BiGaO₃ (space group No. 161), T = 300 K by r²SCAN → lattice heat conductivity 4.2 W m⁻¹ K⁻¹, lattice thermal conductivity without isotope scattering 4.2 W m⁻¹ K⁻¹, lattice thermal conductivity κL for 100 nm grains 2.8 W m⁻¹ K⁻¹, phonon thermal diffusivity Dph 1.5 mm²/s, isochoric volumetric heat capacity 2.78 MJ/(m³ K), anharmonic phonon line width in % of frequency (heat-capacity-weighted average) 4.6
CrTiCN (space group No. 160), P = 7.5 GPa by OFR2 → electronic density of states near the Fermi level (within about 0.2 eV) 0.496 states/eV per atom, avg. Fermi velocity vF 3.451 10⁵ m/s, spin polarization around the Fermi energy 42.26 %, maximum local spin moment 2.222 μB
Er2HfS5 (space group Pnma), Mg on Er's site by r2SCAN with HSE06 band edges (remark: further charges may be stable) → N_unpaired (excluding 4f, q = 0) 1, N_unpaired (excluding 4f, q = -1) 0.00
TlIn₅I₆ (space group No. 12) by r2SCAN+rVV10 → Vzz(Tl) -0.24 ×10²¹ V/m², Tl quadrupolar asymmetry parameter ηQ 0.13
Rb₂HgCl₂F₂ (space group No. 139) by r2SCAN+rVV10 shifted to the HSE06 gap → long-wavelength limit of the optical refractive index n∞ 1.67, electronic dielectric constant 2.80, real part of the complex refractive index at 589 nm 1.70, long-wavelength refractive-index anisotropy 0.103, birefringence at 589 nm 0.112, Abbe number 34
In₃GaAs₄ (space group No. 115), ε_biax = +1.5% in the (110) plane by LDA → lowest ω_opt(Γ) (< 0 if imaginary) 47.34 cm^-1
Hf₃TiRh₂ (space group No. 99) by r²SCAN → electronic density of states near the Fermi level (within about 0.4 eV) 0.716 states/eV per atom, frequency of the highest optical mode at Γ in the computed cell 266.1 cm^-1
BaCaF2 (space group R-3m) by LDA → lowest ω_opt(Γ) (< 0 if imaginary) 108.5 cm^-1
Zr₄Cr₄MnFe₃ (space group No. 38) by r²SCAN → average Bader volume of Zr 15.3 Å^3, average Bader volume of Cr 15.7 Å^3, average Bader volume of Mn 15.5 Å^3, average Bader volume of Fe 16.7 Å^3
BaLaNiS₃ (space group No. 63) by r2SCAN+rVV10 → energy above the convex hull 60 meV atom⁻¹, cohesive energy 5.35 eV/atom, density ρ 4.87 g/cm³
SrMg₃PbN₄ (space group No. 1), 46% unlike-species pairs, Cm ordering by r²SCAN → mean atomic volume 14.6 Å3/atom
K₂UBr₆ (space group No. 162) by r2SCAN+rVV10 → U local moment 1.96 μB